Calculated properties

r²SCAN run on Rb16PbHg7F32(210) slab in P4/mmm (remark: perhaps lowered by a distortion) finished: surface energy γ = 0.2 J m-2
r2SCAN+rVV10 run on amorphous 61.3Al2O3·38.7TiO2 (remark: a learned potential made the glass; this method failed its lab check; its conductivities tend to be low) finished: diffuson thermal conductivity (Allen-Feldman) at 300 K = 1.43 W/m-K, thermal diffusivity (300 K) = 0.562 mm²/s
HSE06+D3 run on SiH8 in I-4m2, under an applied pressure of 1 GPa finished: volume change = -16.74 %
r2SCAN+SOC run on Ca6As2PN in P21/c finished: VB spin splitting = 0.00 meV, valence-band spin-splitting constant = 0.00 eV Å, spin-splitting energy ΔE (CB) = 0.00 meV, conduction-band spin-splitting constant α = 0.00 eV Å
r²SCAN run on Ir2Zn3Sn2 in P63/mmc finished: elastic stiffness C11 = 194 GPa, elastic stiffness C12 = 120 GPa, elastic stiffness C13 = 104 GPa, elastic stiffness C33 = 219 GPa, elastic stiffness C44 = 45.4 GPa
r2SCAN+rVV10 run on NaLuCl4 in Pbcn (remark: without LO-TO splitting) finished: highest phonon wavenumber at q = 0 (without LO–TO splitting) = 301 cm^-1
r²SCAN run on Ca2Ir4InSn3 in P-4m2 finished: density of states at the Fermi level = 0.42 per eV per atom
r²SCAN run on MnFe5 in P63mc finished: V/N = 12 A^3/atom